{"compound": "cubic Ti6IrBi", "space_group": "Pm-3", "method": "HSE06", "ν_H": 0.314, "polycrystalline longitudinal elastic wave velocity v_l [km/s]": 5.252, "polycrystalline transverse sound velocity [km/s]": 2.733, "elastic Debye temperature θ_D [K]": 355.5}
{"compound": "orthorhombic ScZnGaGe", "space_group": "Pmmm", "method": "PBEsol", "ν_H": 0.297, "polycrystalline longitudinal elastic wave velocity v_l [km/s]": 4.733, "polycrystalline transverse sound velocity [km/s]": 2.543, "elastic Debye temperature θ_D [K]": 332.9}